| Crystal | Space group | Functional | Calculated min. direct gap [eV] |
|---|---|---|---|
| CaMg3O2S2 | C2 | PBEsol | 2.910 |